Calculated properties

crystal & space group & method & result \\
\hline
Ba4B11O20F & Cmc2_1 & vdW-DF-cx & cell volume V 1732 Å³; number of atoms in the cell 144 \\
In2PAs & Cm & CHGNet 0.3.0 (machine-learned potential) & conventional cell volume 672.4 Å³; number of formula units Z 6; volume per atom 28.01 Å³ \\
Ga2SbAs & Cmmm & r2SCAN meta-GGA & unit cell volume 434.4 Å³; number of formula units Z 4; volume per atom 27.15 Å³ \\
PbSrCrSnO6 & F-43m & DFT (PBEsol) & volume of the conventional unit cell (40 atoms) 490.1 Å³ \\
MnFeAs & P-62m & DFT (PBEsol) & cell volume V 112.2 Å³; number of atoms in the cell 9 \\
HfZrNb2O8 & I-42m & MACE-MPA-0 (machine-learned potential) & unit cell volume (24 atoms) 268.3 Å³ \\
Cu4Al4TeS7 & Pm & SCAN & unit cell volume (16 atoms) 312.0 Å³ \\
Cs2HfSe3 & Cmcm & r2SCAN meta-GGA & unit-cell volume (24 atoms) 902.5 Å³ \\
SrZnH4 & I41/a & r2SCAN meta-GGA & volume of the unit cell 298.3 Å³; number of atoms in the cell 24; volume per atom 12.43 Å³ \\
3C-SiC & - & WC & volume of the unit cell (Z = 4) 84.01 Å³ \\
Li8Ba3Sr3Si4N12 & P2 & r2SCAN+rVV10 & cell volume V 378.9 Å³; number of formula units Z 1 \\
half-Heusler HfPtSn & - & MS2 & cell volume (Z = 4) 250.0 Å³ \\
CsAgCO3 & Ibca & r2SCAN meta-GGA & unit cell volume (Z = 8) 844.8 Å³ \\
Mg3Zn5O8 & Imm2 & rigid-ion Morse (force field) & unit-cell volume 394.2 Å³; number of formula units Z 2 \\
Zr4RuAlC2 & P-6m2 & r2SCAN+SOC & volume of the conventional unit cell (Z = 1) 131.8 Å³; volume per atom 16.48 Å³ \\
IrPtSi2 & Pmn2_1 & PET-OMat-S (machine-learned potential) & volume of the conventional unit cell (8 atoms) 119.1 Å³; volume per atom 14.89 Å³ \\
Ni5AgCu4Bi2 & Cm & DFT (PBEsol) & unit-cell volume 323.9 Å³; number of formula units Z 2 \\
V5Co & Cmmm & DFT (PBEsol) & cell volume V (12 atoms) 147.7 Å³ \\
SnPbSeTe & P4/mmm & DFT-LDA & unit cell volume 116.3 Å³; number of formula units Z 1; volume per atom 29.08 Å³ \\
Be2PdS3 & P42/mmc & r2SCAN meta-GGA & cell volume V 190.3 Å³; number of atoms in the cell 12; volume per atom 15.86 Å³ \\
cubic BAs & F-43m & DFT (PBE) & unit cell volume 111.9 Å³; number of atoms in the cell 8; volume per atom 13.99 Å³ \\
Bi2Sb2S3 & R-3m & r2SCAN+rVV10 & unit cell volume (hexagonal axes) 582.3 Å³; number of atoms in the cell 21 \\
KLaZrSnO6 & P-42c & MACE-MPA-0+D3(BJ) (machine-learned potential) & unit-cell volume 273.9 Å³; number of atoms in the cell 20 \\
LiNbO3-type LiTaO3 & - & DFT (PBEsol) & cell volume V (hexagonal axes) 315.8 Å³; number of formula units Z 6 \\
LiBa4B3N6 & Im-3m & PET-OMat-S+D3(BJ) (machine-learned potential) & cell volume (Z = 2) 484.1 Å³ \\
elpasolite-type Cs2AgInF6 & - & PET-MAD-S 1.6+D3(BJ) (machine-learned potential) & conventional cell volume (Z = 4) 734.9 Å³ \\
SrCaHgF6 & Imm2 & SevenNet-l3i5 (machine-learned potential) & cell volume (Z = 2) 275.8 Å³; volume per atom 15.32 Å³ \\
WMo3 & P4/mmm & PET-OMat-S (machine-learned potential) & conventional cell volume 63.54 Å³; number of formula units Z 1 \\
Hf2PdN & Cmcm & HSE06 hybrid DFT & unit cell volume 239.5 Å³; number of atoms in the cell 16 \\
SrPt3Ga2 & P6/mmm & HSE06 hybrid DFT & unit-cell volume 110.5 Å³; number of formula units Z 1 \\
SnSi2 & I4/mmm & PET-OMAD-S (machine-learned potential) & unit cell volume 112.8 Å³; number of formula units Z 2; volume per atom 18.80 Å³ \\
ReSi18(NH)9(NH2)N20 & P1 & r2SCAN meta-GGA & cell volume V (60 atoms) 604.8 Å³ \\